r²SCAN+SOC predicts that the (100) surface of TiPt2Zn2 (C2/m) (9.2 Å film) (remark: doubtful: it includes the strain energy of another functional's geometry) has a surface energy per unit area of 1.8 J/m². PET-OMat-S (machine-learned potential) gives a TaNbMoP₃(010) slab (Cm, no. 8) (8.2-Å-thick slab) a surface energy per unit area of 2.3 J/m². r2SCAN meta-GGA gives a HfMoN(001) slab (P4/nmm, no. 129) a surface energy per unit area of 1.6 J/m². r2SCAN meta-GGA gives the (011) surface of Nb5InC2 (Immm) a surface energy per unit area of 2.0 J/m². r2SCAN meta-GGA gives the (011) surface of orthorhombic PtSi (Pnma) a surface energy per unit area of 1.2 J/m². r2SCAN meta-GGA predicts that a CdGaAlTe₄(101) slab (I4̄, no. 82) has a surface energy per unit area of 0.3 J/m². r2SCAN meta-GGA gives a Tl₂WO₆(033̄2) slab (P321, no. 150) (remark: may be polar) a surface energy per unit area of 0.8 J/m². r2SCAN meta-GGA predicts that a TaWMo(113) slab (Fmm2, no. 42) has a surface energy per unit area of 3.1 J/m². r2SCAN meta-GGA predicts that a Cs₂In₂(Te₄O₁₀)(TeO₃)₂(111̄) slab (P1̄, no. 2) (terminated by O over O (out of CsO₂), CsO (out of CsO₂) and Te) has a surface energy per unit area of 0.5 J/m². r2SCAN meta-GGA gives a Ca₈Rh(111) slab (Fm3̄m, no. 225) (12.7-Å-thick slab) a surface energy per unit area of 0.4 J/m². r²SCAN+rVV10 gives a chalcopyrite MgSnAs₂(211) slab (I4̄2d, no. 122) a surface energy per unit area of 0.8 J/m². r²SCAN+rVV10 gives the (111) surface of OsSe2 (Pa-3) a surface energy per unit area of 1.8 J/m². r2SCAN meta-GGA predicts that a Fe₃Co₂Pt(101̄0) slab (P3̄m1, no. 164) (3.5-Å-thick slab) has a surface energy per unit area of 2.3 J/m². r²SCAN+rVV10 predicts that an AgInSnSe₄(100) slab (I4̄, no. 82) has a surface energy per unit area of 0.5 J/m². r²SCAN+rVV10 gives a Ga₃AsS₃(110) slab (Pmn2₁, no. 31) a surface energy per unit area of 0.6 J/m². r2SCAN meta-GGA gives the (100) surface of Tl2CdGeS4 (I-42m) a surface energy per unit area of 0.2 J/m². r²SCAN+rVV10 predicts that an ordered GaTiTa₀.₅Nb₀.₅O₆(100) slab (Cmm2, no. 35) has a surface energy per unit area of 1.3 J/m². r²SCAN+rVV10 gives a SrPd₂Bi₂(010) slab (P2₁/m, no. 11) (terminated by SrPd₂Bi₂ over SrPd₂Bi₂) a surface energy per unit area of 0.8 J/m². r2SCAN meta-GGA predicts that a Ba₂CuO₂Cl(101̄1) slab (R3̄m, no. 166) has a surface energy per unit area of 0.6 J/m². HSE06 hybrid DFT gives the (10-11) surface of AlB2 (P6/mmm) (18.3 Å film) (remark: doubtful: it includes the strain energy of another functional's geometry) a surface energy per unit area of 1.6 J/m². r2SCAN meta-GGA gives the (010) surface of Sc3GeSe2 (Immm) a surface energy per unit area of 0.7 J/m². r2SCAN meta-GGA gives a Ti₄CN₃(100) slab (Pm3̄m, no. 221) a surface energy per unit area of 1.5 J/m². WC gives the (100) surface of VGa3 (I4/mmm) (3.7 Å film) (remark: doubtful: it includes the strain energy of another functional's geometry) a surface energy per unit area of 1.6 J/m². CHGNet 0.3.0 (machine-learned potential) predicts that a Co₂Pd(101̄0) slab (P6̄2m, no. 189) (7.8-Å-thick slab) has a surface energy per unit area of 1.2 J/m².